First-principles data

tetragonal AlGaMg₆ (P4/mmm)
functional: PET-MAD-S 1.6 (machine-learned potential)
cell volume V: 162.6 Å³
number of formula units Z: 1

tetragonal Ga₂InP₃ (I4̄m2)
functional: PET-OMAD-S (machine-learned potential)
cell volume V (12 atoms): 261.6 Å³

Pb4MgSeTe4 (I4/mmm)
functional: SCAN+rVV10
cell volume V: 637.0 Å³
number of atoms in the cell: 20

rhombohedral Pt₃MnSb₈ (R3̄)
functional: MACE-MPA-0 (machine-learned potential)
remark: not the ground state
cell volume V (hexagonal axes): 831.2 Å³
number of atoms in the cell: 36

triclinic Bi₅SbWO₁₂ (P1)
functional: DFT-PBEsol
cell volume V (Z = 1): 285.6 Å³

tetragonal In₃Ag₄ (I4/mmm)
functional: MACE-MPA-0 (machine-learned potential)
cell volume V (Z = 2): 289.8 Å³
volume per atom: 20.70 Å³

orthorhombic Ga₄TaZr (Pmma)
functional: DFT-r2SCAN
cell volume V (Z = 2): 201.4 Å³
volume per atom: 16.78 Å³

cubic Ir₃CoMo₁₂ (Fm3̄)
functional: PET-OMat-S (machine-learned potential)
cell volume V (64 atoms): 974.7 Å³

NiCu2Sn4 (C2/m)
functional: PET-OMat-S (machine-learned potential)
cell volume V: 271.9 Å³
number of formula units Z: 2
volume per atom: 19.42 Å³

tetragonal GaScYN₃ (I4mm)
functional: DFT-PBEsol
cell volume V (Z = 2): 144.3 Å³
volume per atom: 12.02 Å³

hexagonal Ga₂La (P6/mmm)
functional: PBE+D3
cell volume V: 70.72 Å³
number of formula units Z: 1
volume per atom: 23.57 Å³

PtBr2F (Immm)
functional: r²SCAN+rVV10
cell volume V: 176.8 Å³
number of formula units Z: 2

orthorhombic SnNa₂I₄ (Fmmm)
functional: DFT-r2SCAN
cell volume V: 2153 Å³
number of atoms in the cell: 56
volume per atom: 38.45 Å³

cubic Cu₂Se (Pn3̄m)
functional: DFT-HSE06
cell volume V: 144.5 Å³
number of formula units Z: 2

tetragonal IrRu₂Si₃ (P4/mmm)
functional: DFT-HSE06
cell volume V (Z = 1): 75.22 Å³
volume per atom: 12.54 Å³

rhombohedral Sn₂AuSb (R3̄m)
functional: DFT (LDA)
cell volume V (hexagonal axes, 12 atoms): 295.1 Å³
volume per atom: 24.60 Å³

cubic Cu₄IrTa (F4̄3m)
functional: DFT (LDA)
cell volume V: 290.3 Å³
number of formula units Z: 4
volume per atom: 12.09 Å³

half-Heusler ZrNiSn (F-43m)
functional: DFT-r2SCAN
cell volume V: 228.7 Å³
number of formula units Z: 4
volume per atom: 19.06 Å³

MnCo3 (P4/mmm)
functional: MACE-MPA-0 (machine-learned potential)
cell volume V (8 atoms): 92.41 Å³

Cu3Au-type InZr₃
functional: revTPSS
cell volume V (4 atoms): 86.60 Å³

orthorhombic AuCu₃Ni₅ (Imm2)
functional: EAM (force field)
cell volume V: 212.3 Å³
number of formula units Z: 2

Sc6Ni3PtCu6 (P-6)
functional: DFT-PBEsol
cell volume V (16 atoms): 249.6 Å³

monoclinic Po₂As₂Se (C2/m)
functional: rev-vdW-DF2
cell volume V: 279.9 Å³
number of atoms in the cell: 10

hexagonal PtCu (P6̄m2)
functional: EAM (force field)
cell volume V: 25.34 Å³
number of atoms in the cell: 2

tetragonal BiPd₂SrP (I4mm)
functional: PET-OMat-S (machine-learned potential)
cell volume V (Z = 2): 223.0 Å³
volume per atom: 22.30 Å³

MoTlF6 (Fm-3m)
functional: DFT-PBEsol
cell volume V: 804.5 Å³
number of formula units Z: 4
volume per atom: 25.14 Å³

rhombohedral Al₂GaInO₆ (R3)
functional: DFT (LDA)
cell volume V (hexagonal axes): 284.5 Å³
number of formula units Z: 3

tetragonal Rh₂TaHf₃ (P4/mmm)
functional: vdW-DF2
cell volume V: 116.3 Å³
number of formula units Z: 1

wurtzite AlSb (P63mc)
functional: SevenNet-l3i5+D3(BJ) (machine-learned potential)
cell volume V: 116.7 Å³
number of atoms in the cell: 4
volume per atom: 29.16 Å³

trigonal Bi₂Ba₃TeO₉ (P3̄c1)
functional: DFT-r2SCAN
cell volume V (30 atoms): 495.3 Å³

tetragonal CaC₂ (P4₂/mnm)
functional: DFT-PBEsol
cell volume V (Z = 2): 101.0 Å³

Sn3Ge8Pb (P3m1)
functional: optPBE-vdW
cell volume V: 345.2 Å³
number of atoms in the cell: 12
volume per atom: 28.76 Å³